1. K4H5AsO16S3 [#2]: DFT-r2SCAN electron DOS effective mass 1.0 m_0, effective density of states in the conduction band at 300 K 2.5e+19 per cm³, energy separation to the next conduction band 0.42 eV, density-of-states mass m_d* for holes 34 m_0, effective valence band density of states (300 K) 4.9e+21 per cm³, energy separation between the two highest valence bands 0.00 eV
2. Hg5O4Br2 [Ibam]: DFT-r2SCAN electron DOS effective mass 0.24 m_0, effective density of states in the conduction band at 300 K 2.9e+18 per cm³, energy separation to the next conduction band 2.27 eV, hole eff. mass 1.7 m_0, density-of-states mass m_d* for holes 5.1 m_0, effective valence band density of states (300 K) 2.9e+20 per cm³
3. Sn5Ga3F19 [#108]: DFT-r2SCAN electron DOS effective mass 2.6 m_0, effective density of states in the conduction band at 300 K 1.1e+20 per cm³, energy separation to the next conduction band 0.00 eV, hole eff. mass 4.8 m_0, density-of-states mass m_d* for holes 7.1 m_0, effective valence band density of states (300 K) 4.7e+20 per cm³
4. KLiNpTe3 [P21/m]: r2SCAN+rVV10 electron DOS effective mass 8.6 m_0, effective density of states in the conduction band at 300 K 6.4e+20 per cm³, CB1–CB2 separation within the CBM spin channel 0.03 eV, hole eff. mass 2.4 m_0, density-of-states mass m_d* for holes 5.1 m_0, effective valence band density of states (300 K) 2.9e+20 per cm³
5. cesium tellurite (Cs2TeO3) [#150]: r2SCAN+rVV10 electron DOS effective mass 2.6 m_0, effective density of states in the conduction band at 300 K 1.1e+20 per cm³, energy separation to the next conduction band 0.64 eV, hole eff. mass 3.8 m_0, density-of-states mass m_d* for holes 6.9 m_0, effective valence band density of states (300 K) 4.6e+20 per cm³
6. C18H13N3 [#2]: r2SCAN+rVV10 electron DOS effective mass 7.7 m_0, effective density of states in the conduction band at 300 K 5.3e+20 per cm³, energy separation to the next conduction band 0.02 eV, hole eff. mass 4.9 m_0, density-of-states mass m_d* for holes 5.9 m_0, effective valence band density of states (300 K) 3.6e+20 per cm³
7. Cs3PrAc2Se6 [C2/m]: r2SCAN+rVV10 electron DOS effective mass 1.2 m_0, effective density of states in the conduction band at 300 K 3.3e+19 per cm³, energy separation to the next conduction band 0.32 eV, hole eff. mass 1.3 m_0, density-of-states mass m_d* for holes 2.3 m_0, effective valence band density of states (300 K) 8.9e+19 per cm³
8. CrMgKBr6 [#163]: r2SCAN+U+rVV10 electron DOS effective mass 14 m_0, effective density of states in the conduction band at 300 K 1.4e+21 per cm³, CB1–CB2 separation within the CBM spin channel 0.00 eV, E_CBM(opposite spin) − E_CBM 1.54 eV, hole eff. mass 9.2 m_0, density-of-states mass m_d* for holes 9.2 m_0
9. UFeCsN3 [#11]: DFT-r2SCAN electron DOS effective mass 10 m_0, effective density of states in the conduction band at 300 K 8e+20 per cm³, CB1–CB2 separation within the CBM spin channel 0.01 eV, hole eff. mass 1.8 m_0, density-of-states mass m_d* for holes 6.4 m_0, effective valence band density of states (300 K) 4.1e+20 per cm³
10. NaBe2GaF8 [C2/m]: DFT-r2SCAN electron DOS effective mass 0.74 m_0, effective density of states in the conduction band at 300 K 1.6e+19 per cm³, energy separation to the next conduction band 3.08 eV, hole eff. mass 7.3 m_0, density-of-states mass m_d* for holes 12 m_0, effective valence band density of states (300 K) 1e+21 per cm³
11. FeVP2O10H2 [#2]: r2SCAN+U electron DOS effective mass 5.0 m_0, effective density of states in the conduction band at 300 K 2.8e+20 per cm³, CB1–CB2 separation within the CBM spin channel 0.01 eV, hole eff. mass 5.0 m_0, density-of-states mass m_d* for holes 6.5 m_0, effective valence band density of states (300 K) 4.2e+20 per cm³
12. Pt3CdO6 [#65]: DFT-r2SCAN electron DOS effective mass 4.7 m_0, effective density of states in the conduction band at 300 K 2.5e+20 per cm³, energy separation to the next conduction band 0.07 eV, hole eff. mass 0.87 m_0, density-of-states mass m_d* for holes 6.3 m_0, effective valence band density of states (300 K) 4e+20 per cm³